First-principles data

compound	symmetry	theory	calculated band gap [eV]
SrMg4Sn2	P42/mnm	r2SCAN+rVV10	0.00